According to r2SCAN+U, OsCrSr<sub>2</sub>O<sub>6</sub> in R-3, no. 148 (at 300 kelvin) has an ω at 50% κ<sub>ph</sub> accumulation (100 nm grains) of 103 cm-1 and an ω at 90% κ<sub>ph</sub> accumulation (100 nm grains) of 313 cm-1.
According to r2SCAN, CuRu<sub>2</sub>Co in P4/mmm, no. 123 has a unit cell dimension a of 2.613 angstrom, a unit-cell parameter c of 7.305 angstrom, a ρ of 10.80 g/cc, a ⟨d<sub>NN</sub>⟩ of 2.563 angstrom and an average distance between Ru and its 12 nearest neighbours of 2.604 angstrom.
According to r2SCAN, Rh<sub>5</sub>NiV<sub>2</sub> in I4/mmm, no. 139 has a lightness (L*) of 89, an a* of -1, a CIELAB b* of 1 and a C* of 1.
Experimentally, IrNb (CuAu type, P4/mmm) has a bulk modulus of 301 GPa. According to r2SCAN, IrNb in Pmma, no. 51 has a bulk elastic modulus of 272 GPa.